DFT results

At the r2SCAN+rVV10 level, NaInGeSe4 in P21 shows a unit cell volume (28 atoms) of 836.4 Å³.
According to r2SCAN meta-GGA, AuZn3Ga in P21 has a unit-cell volume (10 atoms) of 160.4 Å³ and a volume per atom of 16.04 Å³.
At the DFT (PBEsol) level, zinc-blende InSb in F-43m shows a conventional cell volume (Z = 4) of 274.4 Å³.
At the r2SCAN meta-GGA level, BaLa3As3S in P4/nmm shows a volume of the conventional unit cell of 2446 Å³ and a number of formula units Z of 10.